First-principles data

| Formula | Symmetry | Functional | Electron-phonon coupling strength calculated with r2SCAN at a hole concentration of 0.1 per atom | Logarithmic average frequency of the Eliashberg function α²F(ω) from r2SCAN with 0.1 doped holes per atom [meV] | Superconducting Tc from an anisotropic r2SCAN calculation at a hole concentration of 0.1 per atom [K] | SC transition temperature (r2SCAN, hole-doped, 0.1 h⁺/atom) [K] |
|---|---|---|---|---|---|---|
| monoclinic silver zinc indium selenide (AgZnInSe₃) | Cm | r²SCAN | 0.16 | 7.6 | 0.0 | 0.0 |
| tetragonal Ag₂HgGeSe₄ | I4̄2m | r²SCAN | 0.43 | 5.8 | 0.3 | 0.3 |